First-principles data

Compound & Space group & Case & Method & Seebeck coefficient without doping at 600 K [μV/K] \\
\hline
As$_{2}$BaSn$_{2}$ & R$\bar{3}$m & temperature: 600 & a constant relaxation time in r²SCAN with spin-orbit coupling & -27 \\